Simulation summary

rhombohedral Rb4DyHo3Se8 (rubidium dysprosium holmium selenide) in R-3m; r2SCAN+rVV10; formation energy relative to the convex hull 0.0 meV/atom; crystal density 5.69 g/cc
rhombohedral KLiTlSb (potassium lithium thallium antimonide) in R3m; N12 (remark: doubtful: it includes the strain energy of another functional's geometry); E_form -0.24 eV atom⁻¹
BaMg3GeN4 in Cm; DFT (r2SCAN); highest linear electro-optical (Pockels) coefficient 4.51 pm/V; maximum n³r 57.4 pm/V; maximum n³r/ε with ε along the applied field 3.66 pm/V
monoclinic Zn6Ga5Al intermetallic in C2/m; DFT (r2SCAN); PDOS(EF) of zinc 3d orbitals per eV per atom of Zn 0.011; PDOS(EF) of gallium 4s orbitals per eV per atom of Ga 0.091; PDOS(EF) of gallium 4p orbitals per eV per atom of Ga 0.28; PDOS(EF) of aluminum 3p orbitals per eV per atom of Al 0.26